DFT results

triclinic CuRu2P4O14 in P-1, at T = 300 K by DFT (r2SCAN) => frequency below which heat is carried in 100 nm grains (50%) 84 cm-1, frequency below which heat is carried in 100 nm grains (90%) 233 cm-1
HfBeB in P63/mmc, (0001) surface by DFT (r2SCAN) => surface energy 2.9 J/m2